Bi$_{4}$LiS$_{7}$ (P1)
functional: r²SCAN+rVV10
cell volume V: 593.8 Å³
number of formula units Z: 2

B$_{2}$NP (P3m1)
functional: PBEsol
volume of the unit cell: 34.76 Å³
number of formula units Z: 1